cubic KAgWCl6 (potassium silver tungsten chloride) (No. 216)
functional: WC
cell volume: 844.0 Å³
number of formula units Z: 4

HgIn14Se14 (R3)
functional: r2SCAN+rVV10
cell volume (hexagonal axes): 2640 Å³
number of atoms in the cell: 87
volume per atom: 30.35 Å³